At the HSE06+BSE level, BaSr$_2$O$_3$ (Immm) (atomic ordering with Immm symmetry) shows a refractive index at 589 nm with excitons of 1.982.

According to G0W0+BSE, GaSF (P3m1) (at p = 0.5 GPa) has a refractive index at 589 nm with excitons of 2.076.

At the HSE06+BSE level, K2NiF4-type Ca$_2$SiO$_4$ (at p = 4 GPa) shows a refractive index at 589 nm with excitons of 1.963. When Ca2SiO4 (β (larnite), P21/c) at ambient pressure is measured, the refractive index is 1.715 (at 589 nm).

According to HSE06+BSE, Sr2Al2Si2PN5 (P1) has a refractive index at 589 nm with excitons of 2.530.

According to HSE06+BSE, BaTa$_2$O$_6$ (P4/mmm) has a refractive index at 589 nm with excitons of 2.343.

At the HSE06+BSE level, ScGa$_2$N$_3$ (Immm) shows a refractive index at 589 nm with excitons of 2.913.

According to HSE06+BSE, CsY$_2$TlS$_4$ (P-6m2) (in the CsY$_2$TlSe$_4$ lattice) has a refractive index at 589 nm with excitons of 2.604.

According to HSE06+BSE, Ba$_2$SrPbS$_4$ (P2/m) has a refractive index at 589 nm with excitons of 2.709.

At the G0W0+BSE level, MgZnS$_2$ (P-4m2) (under biaxial strain of +1.5% in the (001) plane) shows a refractive index at 589 nm with excitons of 2.262.